First-principles data

[r2SCAN shifted to the HSE06 gap] ullmannite-type BiIrTe: direct absorption at 589 nm = 47 per μm, efficiency of an ideal solar cell 0.5 μm thick by direct absorption = 23.8 %